First-principles data

At the r2SCAN level, Na3Bi2InS6 [C2/m, monoclinic] shows a principal component of the electric field gradient at the bismuth site of 2.80 ×10²¹ V/m², an EFG asymmetry parameter η at the Bi site of 0.08, a magnitude of the Bi quadrupole coupling constant of 28.6 MHz, a highest nuclear quadrupole resonance frequency of bismuth of 4.77 MHz, a principal component of the electric field gradient at the indium site of -1.06 ×10²¹ V/m² and an EFG asymmetry parameter η at the In site of 0.43.

According to r2SCAN, RbSc(SeO3)2 [P63mc, hexagonal] has a principal component of the electric field gradient at the rubidium site of 1.72 ×10²¹ V/m², an EFG asymmetry parameter η at the Rb site of 0.00, a magnitude of the Rb quadrupole coupling constant of 5.57 MHz, a highest nuclear quadrupole resonance frequency of rubidium of 2.78 MHz, a principal component of the electric field gradient at the scandium site of 1.58 ×10²¹ V/m² and an EFG asymmetry parameter η at the Sc site of 0.00.

According to r2SCAN, LaPd2SnAs [P4/nmm, tetragonal] has a principal component of the electric field gradient at the lanthanum site of -3.34 ×10²¹ V/m², an EFG asymmetry parameter η at the La site of 0.00, a magnitude of the La quadrupole coupling constant of 16.6 MHz, a highest nuclear quadrupole resonance frequency of lanthanum of 3.56 MHz, a principal component of the electric field gradient at the tin site of 1.71 ×10²¹ V/m² and an EFG asymmetry parameter η at the Sn site of 0.00.

According to r2SCAN, Ta5Mo [C2/m, monoclinic] has a principal component of the electric field gradient at the molybdenum site of 1.98 ×10²¹ V/m², an EFG asymmetry parameter η at the Mo site of 0.17, a magnitude of the Mo quadrupole coupling constant of 1.05 MHz and a highest nuclear quadrupole resonance frequency of molybdenum of 0.314 MHz.

According to r²SCAN+U, K2NaUBr6 [P21/c, monoclinic] has a principal component of the electric field gradient at the potassium site of -0.73 ×10²¹ V/m², an EFG asymmetry parameter η at the K site of 0.74, a magnitude of the K quadrupole coupling constant of 1.06 MHz, a highest nuclear quadrupole resonance frequency of potassium of 0.577 MHz, a principal component of the electric field gradient at the sodium site of 0.11 ×10²¹ V/m² and an EFG asymmetry parameter η at the Na site of 0.34.

According to r²SCAN+rVV10, ordered ZnTe0.5Se0.5 [R3m, rhombohedral] has a principal component of the electric field gradient at the tellurium site of 6.36 ×10²¹ V/m², an EFG asymmetry parameter η at the Te site of 0.00, a principal component of the electric field gradient at the selenium site of -3.62 ×10²¹ V/m² and an EFG asymmetry parameter η at the Se site of 0.00.

According to r²SCAN+rVV10, Cs3In2Cl9 [R-3c, rhombohedral] has a principal component of the electric field gradient at the cesium site of 1.78 ×10²¹ V/m², an EFG asymmetry parameter η at the Cs site of 0.14, a magnitude of the Cs quadrupole coupling constant of 0.147 MHz, a highest nuclear quadrupole resonance frequency of cesium of 0.032 MHz, a principal component of the electric field gradient at the indium site of 4.85 ×10²¹ V/m² and an EFG asymmetry parameter η at the In site of 0.00.

At the r²SCAN+rVV10 level, C3H3AgN2 [Pbca, orthorhombic] shows a principal component of the electric field gradient at the silver site of -25.5 ×10²¹ V/m² and an EFG asymmetry parameter η at the Ag site of 0.20.

At the r2SCAN level, Sc3RuPd2Ge3 [Amm2, orthorhombic] shows a principal component of the electric field gradient at the ruthenium site of -2.99 ×10²¹ V/m², an EFG asymmetry parameter η at the Ru site of 0.90, a magnitude of the Ru quadrupole coupling constant of 33.3 MHz, a highest nuclear quadrupole resonance frequency of ruthenium of 8.96 MHz, a principal component of the electric field gradient at the palladium site of 3.74 ×10²¹ V/m² and an EFG asymmetry parameter η at the Pd site of 0.84.

According to r2SCAN, HfTiInC [P63mc, hexagonal] has a principal component of the electric field gradient at the carbon site of 0.26 ×10²¹ V/m² and an EFG asymmetry parameter η at the C site of 0.00.

At the r2SCAN level, Ba2SrTi3O9 [Cmm2, orthorhombic] shows a principal component of the electric field gradient at the barium site of 1.14 ×10²¹ V/m², an EFG asymmetry parameter η at the Ba site of 0.09, a magnitude of the Ba quadrupole coupling constant of 6.50 MHz, a highest nuclear quadrupole resonance frequency of barium of 3.25 MHz, a principal component of the electric field gradient at the strontium site of 1.04 ×10²¹ V/m² and an EFG asymmetry parameter η at the Sr site of 0.67.

According to r2SCAN, WO2(SeO3) [Cc] has a principal component of the electric field gradient at the tungsten site of -21.1 ×10²¹ V/m², an EFG asymmetry parameter η at the W site of 0.25, a principal component of the electric field gradient at the selenium site of -37.5 ×10²¹ V/m² and an EFG asymmetry parameter η at the Se site of 0.34.

At the r2SCAN level, Mg2Ni2RhZn5 [P4/mbm, tetragonal] shows a principal component of the electric field gradient at the magnesium site of -2.31 ×10²¹ V/m², an EFG asymmetry parameter η at the Mg site of 0.86, a magnitude of the Mg quadrupole coupling constant of 11.1 MHz, a highest nuclear quadrupole resonance frequency of magnesium of 3.00 MHz, a principal component of the electric field gradient at the nickel site of -1.30 ×10²¹ V/m² and an EFG asymmetry parameter η at the Ni site of 0.37.

According to r2SCAN, AcRhSiN [P4/nmm, tetragonal] has a principal component of the electric field gradient at the nitrogen site of -0.70 ×10²¹ V/m², an EFG asymmetry parameter η at the N site of 0.00, a magnitude of the N quadrupole coupling constant of 0.348 MHz and a highest nuclear quadrupole resonance frequency of nitrogen of 0.261 MHz.

According to r²SCAN+rVV10, Ba2OTe [P4/nmm, tetragonal] has a principal component of the electric field gradient at the oxygen site of -1.38 ×10²¹ V/m², an EFG asymmetry parameter η at the O site of 0.00, a magnitude of the O quadrupole coupling constant of 0.856 MHz, a highest nuclear quadrupole resonance frequency of oxygen of 0.257 MHz, a principal component of the electric field gradient at the tellurium site of -1.73 ×10²¹ V/m² and an EFG asymmetry parameter η at the Te site of 0.00.

At the r2SCAN level, In7IrVO8 [F-43m, cubic] shows a principal component of the electric field gradient at the vanadium site of 8.62 ×10²¹ V/m², an EFG asymmetry parameter η at the V site of 0.01, a magnitude of the V quadrupole coupling constant of 10.8 MHz and a highest nuclear quadrupole resonance frequency of vanadium of 2.32 MHz.